Calculated properties

At the DFT (r2SCAN) level, a (101) slab of τ-manganese aluminum shows a work function of 4.65 eV.